DFT results

With r²SCAN, we obtain for Zr₆O (P-31m) an electron–phonon mass-enhancement parameter λ of 0.40, a proportion of the total e-ph coupling strength λ carried by the three lowest-lying branches of 27 %, a T_c of 0.30 K, a superconducting Tc from anisotropic theory of 0.32 K, a Tc (McMillan) of 0.35 K and a T_c^AD of 0.35 K.
Calculations on HgRuS₂O₈ (P-1) with r²SCAN yield a shortest S–O distance of 1.44 angstrom, a shortest Ru–O distance of 2.00 angstrom and a shortest Hg–O distance of 2.76 angstrom.